{"formula": "Sr3RhN3", "sg": "P6_3/m", "xc": "r2SCAN meta-GGA", "volume [A^3/atom]": 19.3}
{"formula": "Bi3O2Se3", "sg": "I4/mmm", "xc": "HSE06 hybrid DFT", "calculated minimum direct band gap [eV]": 0.91, "calculated band-gap energy (incl. SOC) [eV]": 0.38, "calculated lowest direct bandgap including spin-orbit interaction [eV]": 0.38}
{"formula": "Sc5Ru", "sg": "C2/m", "xc": "r2SCAN meta-GGA", "single-crystal elastic constant C11 [GPa]": 118, "single-crystal elastic constant C12 [GPa]": 37.8, "single-crystal elastic constant C13 [GPa]": 39.5, "single-crystal elastic constant C22 [GPa]": 158, "single-crystal elastic constant C23 [GPa]": 43.2, "single-crystal elastic constant C33 [GPa]": 97.8}
{"formula": "ZnTaO3F", "sg": "P-1", "case": "p-type conduction", "xc": "r2SCAN + spin-orbit coupling", "S (900 K, doping 1e+18 cm⁻³) [μV K⁻¹]": 834, "S (900 K, doping 1e+19 cm⁻³) [μV K⁻¹]": 636, "S (900 K, doping 1e+20 cm⁻³) [μV K⁻¹]": 438, "S (900 K, doping 1e+21 cm⁻³) [μV K⁻¹]": 243}